Computed values

Pt₂CoVSi₄ (Pm)
functional: PBE
remark: another spin order may be lower
magnetic moment: 1.33 μB per formula unit

TiMnGe (P6̄2m)
functional: r2SCAN
total spin moment: 2.6 μB/formula unit

RhSi (Pnma)
functional: r2SCAN
magnetic moment: 0.00 μB per formula unit

Ni₂B (Fm3̄m)
functional: r2SCAN
M_tot: 0.00 μB per formula unit

AcBr3 (Cmcm)
functional: r²SCAN+rVV10
magnetic moment per formula unit: 0.00 μB

Hf₂Ni₂AlSb (P4̄m2)
functional: r2SCAN
magnetic moment per formula unit: 0.00 μB

Ni₂FeNbO₆ (R3)
functional: r²SCAN+U
net moment: 0.00 μB/formula unit

CaCdB₂O₅ (P1)
functional: r²SCANh
magnetic moment: 0.00 μB per formula unit

Ba₃Al₆Si₂O₁₆ (C2)
functional: PBEsol
magnetic moment per formula unit: 0.00 μB

Pt₂BiTe (R3̄m)
functional: r²SCAN+rVV10
magnetic moment: 0.00 μB per formula unit

Ag₂MnSi (Fm3̄m)
functional: r2SCAN
remark: another spin order may be lower
net moment m per formula unit: 4.35 Bohr magnetons

Co₂Sb₂Se₅ (Pmc2₁)
functional: r²SCAN+rVV10
M_tot: 0.00 μB per formula unit

Cu₂ZrSn (P6₃/mmc)
functional: PBEsol
total spin moment: 0.00 μB per formula unit

Y12Bi3AsO28 (C2/m)
functional: r²SCANh
total magnetic moment per formula unit: 0.00 μB

NaCu₃Ge₂O₆ (C2/m)
functional: r2SCAN
total magnetic moment: 0.00 μB per formula unit

BaAl₃ (Cmcm)
functional: r2SCAN
total spin moment: 0.00 μB/formula unit

MnFe3Co2SnSi (P-4m2)
functional: PBEsol
remark: another spin order may be lower
net magnetic moment: 9.05 μB/formula unit

CsTh₆Al₇Ge₂Si₉ (P6̄m2)
functional: BEEF-vdW
net moment m per formula unit: 0.00 Bohr magnetons

Dy₃Cu₄Sn₄ (Immm)
functional: r2SCAN
remark: 4f moments left out
total spin moment: 0.00 μB per formula unit

Ni2TiIn (Fm-3m)
functional: LAK
remark: in its own antiferromagnetic order
net magnetic moment: 0.00 μB/formula unit

Fe₆GeGa (P6̄m2)
functional: HSEsol
net moment: 15.98 μB/formula unit

CrMnSi4 (P2)
functional: r2SCAN
total spin moment: 1.00 μB per formula unit

La3Ru (I-42m)
functional: r2SCAN
net moment: 0.00 μB/formula unit

Ac₅GeTe₄ (I4/m)
functional: r²SCAN+rVV10
total spin moment: 0.00 μB/formula unit

Li₄CoCl₆ (Cc)
functional: r²SCAN+U
net magnetic moment: 0.00 μB per formula unit

PSBr7 (C2/m)
functional: r²SCAN+D4
magnetic moment: 0.00 μB per formula unit

FeIrMnGa (F-43m)
functional: TM
remark: other calculations of this phase find no net moment
net moment per formula unit: 6.04 μB

Ag₄Hg₃Sn₂Se₉ (P1)
functional: r²SCAN+rVV10
magnetic moment: 0.00 μB/formula unit

Cu2SiO3(SeO3) (P-1)
functional: r²SCAN+rVV10
net moment m per formula unit: 0.00 Bohr magnetons

HfNbSi2 (P1)
functional: r2SCAN
magnetic moment: 0.00 μB per formula unit

Bi₂TeS₂ (R3m)
functional: rev-vdW-DF2
total spin moment: 0.00 μB per formula unit

MgNi₂Ge (Pnma)
functional: r2SCAN
net moment per formula unit: 0.00 μB